Computed values

Q: What does r2SCAN give for LaPdSn in #189?
A: The unit cell volume is 216.4 Å³ and the number of formula units Z is 3.

Task: estimate the Stillinger-Weber (force field) result for CdZn5SSe5 in P3m1.
Answer: unit cell volume 277.5 Å³, number of atoms in the cell 12 and volume per atom 23.12 Å³

Task: estimate the MACE-MPA-0+D3(BJ) (machine-learned potential) result for CaMgO₈S₂ in #164.
Answer: unit cell volume 149.9 Å³ and number of formula units Z 1

Q: What does PBEsol give for AlCuRh₂ in #225?
A: The cell volume is 205.6 Å³ and the number of formula units Z is 4.

Q: What does PBEsol give for molybdenum monocarbide (MoC) in #194?
A: The conventional cell volume (4 atoms) is 41.01 Å³ and the volume per atom is 10.25 Å³.

Task: estimate the r2SCAN result for CMg₂N₇Zr₆ in #225.
Answer: unit cell volume (Z = 4) 757.1 Å³

Q: What does HSE06+D3(BJ) give for At₄La₄Se₃Te in #8?
A: The cell volume is 902.9 Å³ and the number of formula units Z is 2.

Task: estimate the PW91 result for CHfMoN in #156.
Answer: volume of the conventional unit cell 44.56 Å³, number of formula units Z 1 and volume per atom 11.14 Å³

Task: estimate the LDA result for Cu3Au-type HfRh₃.
Answer: cell volume V (Z = 1) 57.66 Å³ and volume per atom 14.41 Å³

Q: What does PBE give for AsNa₆PSe₈ in #81?
A: The volume of the conventional unit cell (16 atoms) is 408.1 Å³ and the volume per atom is 25.51 Å³.

Task: estimate the SevenNet-l3i5 (machine-learned potential) result for Pb4ZnCuO6 in C2/m (remark: doubtful: it relaxed to a cell whose proportions differ from the given one's by over 8%).
Answer: volume of the conventional unit cell (24 atoms) 393.5 Å³ and volume per atom 16.39 Å³

Q: What does SOGGA give for NiAs-type IrSn in P63/mmc?
A: The unit cell volume (4 atoms) is 76.10 Å³ and the volume per atom is 19.02 Å³.

Task: estimate the MACE-MPA-0 (machine-learned potential) result for MgO₆Sc₂Si in #148.
Answer: unit-cell volume (hexagonal axes) 306.0 Å³ and number of atoms in the cell 30

Task: estimate the LAK result for MoTa₃ in #225.
Answer: unit cell volume 290.7 Å³ and number of formula units Z 4

Task: estimate the LDA result for C₂HfNb in #123.
Answer: unit cell volume 45.37 Å³ and number of formula units Z 1

Q: What does LDA give for beta-tellurium trioxide?
A: The cell volume V (hexagonal axes, Z = 6) is 272.3 Å³ and the volume per atom is 11.35 Å³.